Simulation summary

| crystal | space group | system | method | result |
|---|---|---|---|---|
| Ti$_3$VN$_4$ | Pm$\bar{3}$m, No. 221 | - | r2SCAN | G 202 GPa; E 492 GPa |
| AgAu$_5$ | P$\bar{6}$2m, No. 189 | - | r2SCAN | bare plasma frequency ω$_{pl}$ 8.10 eV; v$_F$,rms 12.8 ×10⁵ m/s; ρ$_{0λ}$ product 9.76 ×10⁻¹⁶ Ω m²; smallest intraband plasma frequency 8.03 eV; ω$_p$,max 8.13 eV; ρλ product along the best axis 9.69 ×10⁻¹⁶ Ω m² |
| In$_2$AlAs$_3$ | I$\bar{4}$m2, No. 119 | Si substitutional on Al | r²SCAN+rVV10 with HSE06 band edges | (+/0) defect level above the top of the valence band 1.11 eV; (+/0) defect level below the bottom of the conduction band 0.01 eV |
| Y$_2$Zn$_2$Se | R$\bar{3}$m, No. 166 | - | r2SCAN | real part of the dielectric function at 633 nm -2.7; ε$_2$ at 633 nm 9.0 |